Calculations on Ca2Pd3Al in R-3m with HSE06 yield a cell volume (hexagonal axes) of 343.8 Å³ and a number of formula units Z of 3.
Calculations on Al3B3Sb4As2 in P3m1, #156 with r2SCAN yield a unit cell volume (12 atoms) of 262.0 Å³.
With SevenNet-l3i5+D3(BJ) (machine-learned potential), we obtain for lithium hexafluorostannate (Li2SnF6) in P321, #150 a cell volume V of 313.5 Å³, a number of atoms in the cell of 27 and a volume per atom of 11.61 Å³.
Calculations on Al5NPAs3 in R3m with HSE06 yield a unit cell volume (hexagonal axes) of 590.2 Å³ and a number of atoms in the cell of 30.